First-principles data

When A15 Mo3Ge (Pm-3n) is calculated with PBEsol with the coupling to phonons, the Sommerfeld coefficient γ is 6.75 mJ/(mol K²). We ran PBEsol with the coupling to phonons on V2Cr2SiB6 (Cmmm) and found that its Sommerfeld coefficient γ is 13.05 mJ/(mol K²).